Calculations on TiCoRhGe (space group F-43m) with DFT-r2SCAN yield a V/N of 13.4 Å3/atom.

Calculations on Pt2AgH (space group P3m1) with DFT-r2SCAN yield a formation energy of 0.02 eV/atom.

With DFT-PBEsol, we obtain for PdAuInSb (space group No. 156) (at the lattice parameters of InAuCuSb) a bulk resistivity at room temperature of 15.5 uOhm cm.

With r²SCAN, from the Fermi surface, we obtain for MoScC<sub>2</sub> (space group No. 59) an average unscreened plasma frequency of 1.91 eV.

Calculations on Ti<sub>2</sub>CuRu (space group No. 123) with DFT-PBEsol yield a direction-averaged ρλ of 8.909 10⁻¹⁶ Ω m², a basal-plane resistivity scaling figure of merit (ρ<sub>0λ</sub>) of 9.510 10⁻¹⁶ Ω m², a c-axis resistivity scaling figure of merit (ρ<sub>0λ</sub>) of 7.908 10⁻¹⁶ Ω m², a Poisson's ratio ν<sub>H</sub> in the Hill approximation of 0.335, a v<sub>L</sub> (polycrystal) of 5.958 km s⁻¹ and a shear sound speed (polycrystalline) of 2.967 km s⁻¹.

Calculations on B2 GaCo (space group No. 221) with DFT-r2SCAN yield a mass per unit volume of 9.17 g/cm^3, an energy above the convex hull of competing phases of -13 meV per atom, a cohesive energy of 3.97 eV/atom and a Fermi-level density of states of 0.31 per eV per atom.

Calculations on anti-PbCl2-type Cs<sub>2</sub>Se with r²SCAN+rVV10 yield a mass per unit volume of 4.46 g/cm^3, an energy above the convex hull of competing phases of -177 meV per atom and a cohesive energy of 2.74 eV/atom. When Cs2Se (phase not stated) is measured, the density is 4.39 g/cm³ (pycnometric) and the cohesive energy is 2.85 eV per atom (heats of formation).

With DFT-r2SCAN, we obtain for CuBiSCl<sub>2</sub> (space group No. 63) a mass per unit volume of 5.68 g/cm^3, an energy above the convex hull of competing phases of 31 meV per atom and a cohesive energy of 3.08 eV/atom.